Crystal & Space group & Functional & Result \\
\hline
SrCa₃La₂Sb₂O₁₂ & P1 & DFT (r2SCAN) & m_h* (5° from b*) 3.8 m0; m_h* (3° from a) 5.0 m0; hole effective mass at 6° from the normal to the ab plane 10 m0 \\
Tl₃Tb₂BiSe₆ (thallium terbium bismuth selenide) & C2/m & r2SCAN+rVV10 & hole effective mass at 6° from the normal to the ab plane 0.24 m0; m_h* (6° from a) 0.47 m0; hole effective mass along the b axis 0.51 m0 \\
cristobalite-type boron arsenate & I4̄ & DFT (r2SCAN) & hole effective mass m_h* in the (001) plane 3.5 m0; hole effective mass along the c axis 2.5 m0 \\
Ag₂Mg₃F₈ (silver magnesium fluoride) & C2/m & DFT (r2SCAN) & m_h* (13° from a) 13 m0; hole effective mass at 13° from the normal to the ab plane 23 m0; hole effective mass along the b axis 41 m0 \\
Cs₄UO₂(CO₃)₃ & C2/c & DFT (r2SCAN) & hole effective mass along the b axis 24 m0 \\
tricalcium phosphate & P2₁/c & DFT (r2SCAN) & hole effective mass along a 4.3 m0; effective hole mass along the ab-plane normal 29 m0; hole effective mass along the b axis 33 m0 \\
GdHICl & P6₃mc & r2SCAN+rVV10 & hole effective mass m_h* in the (001) plane 1.3 m0; hole effective mass along the c axis 6.5 m0 \\
CuZn₂AlSe₄ (copper zinc aluminum selenide) & I4̄2m & DFT (r2SCAN) & hole effective mass m_h* in the (001) plane 1.2 m0; hole effective mass along the c axis 0.79 m0 \\
Ba₂SbAt & R3̄m & r2SCAN+rVV10 & hole effective mass m_h* in the (001) plane 1.9 m0; hole effective mass along the c axis 3.7 m0 \\
IrH₂Br₆ & C2/c & r2SCAN+rVV10 & effective hole mass along a direction tilted 12° from the c axis 1.5 m0; m_h at 12° to the (100) plane normal 5.7 m0; hole effective mass along the b axis 10 m0 \\
Li₂Mg(SeO₃)₂ & P3̄ & r2SCAN+rVV10 & hole effective mass m_h* in the (001) plane 3.8 m0; hole effective mass along the c axis 2.1 m0 \\
Ag2Al2GeO6 & C2/m & DFT (r2SCAN) & m_h at 5° to the (100) plane normal 1.6 m0; hole effective mass along the b axis 2.2 m0; effective hole mass along a direction tilted 5° from the c axis 4.6 m0 \\
AlF3 & Cmmm & DFT (r2SCAN) & hole effective mass along the c axis 2.0 m0; hole effective mass along the b axis 4.5 m0; hole effective mass along a 21 m0 \\
LiScCl₄ (lithium scandium chloride) & P2/m & r2SCAN+rVV10 & hole effective mass at 4° from the normal to the ab plane 1.1 m0; hole effective mass along the b axis 3.0 m0; m_h* (4° from a) 6.1 m0 \\
LuSBr & Pmmn & r2SCAN+rVV10 & hole effective mass along the b axis 0.42 m0; hole effective mass along a 0.69 m0; hole effective mass along the c axis 4.6 m0 \\
C15H12F3N3 & P-1 & r2SCAN+rVV10 & m_h* (3° from a) 1.6 m0; hole effective mass at 5° from [011̄] 18 m0 \\
Nd₃DyS₆ (neodymium dysprosium sulfide) & R3̄ & r2SCAN+rVV10 & hole effective mass m_h* in the (001) plane 1.2 m0; hole effective mass along the c axis 3.0 m0 \\
Pb4MnS5 & I4 & r2SCAN+rVV10 & hole effective mass m_h* in the (001) plane 0.47 m0; hole effective mass along the c axis 0.84 m0 \\
K₃In₄Br₈ (potassium indium bromide) & C2/m & r2SCAN+rVV10 & effective hole mass along the ab-plane normal 3.7 m0; hole effective mass along the b axis 3.8 m0 \\
RbTl(SO₄)₂ & R32 & DFT (r2SCAN) & hole effective mass m_h* in the (001) plane 4.7 m0; hole effective mass along the c axis 2.8 m0 \\
Fr₄Ca₃H₁₀ (francium calcium hydride) & I4/mmm & DFT (r2SCAN) & hole effective mass m_h* in the (001) plane 0.98 m0; hole effective mass along the c axis 15 m0 \\
K₂SrFeO₄ (potassium strontium iron oxide) & I4̄ & r2SCAN+U & hole effective mass m_h* in the (001) plane 7.7 m0 \\
TlIn(CO₃)₂ & C2/c & DFT (r2SCAN) & hole effective mass at 3° from [101] 5.4 m0; hole effective mass along the b axis 7.0 m0; hole effective mass at 11° from [101̄] 9.7 m0 \\
V2O5 & P1 & r2SCAN+rVV10 & m_h* (9° from b*) 2.8 m0; hole effective mass at 12° from [101] 5.2 m0; hole effective mass at 13° from [101̄] 8.4 m0 \\